1. hexagonal ordered Rb0.5K0.5S [P-62m]: G0W0@HSE06 lowest direct HSE06+G0W0 bandgap 4.67 eV, G0W0 offset of the lowest direct gap above the band gap (HSE06 starting point) 0.19 eV